DFT results

Sc2Zr2Ag (I4/mmm) / r2SCAN / states at the Fermi level per eV per atom of its element (Sc 3d): 1.38 / states at the Fermi level per eV per atom of its element (Zr 4d): 1.45 / states at the Fermi level per eV per atom of its element (Ag 4d): 0.051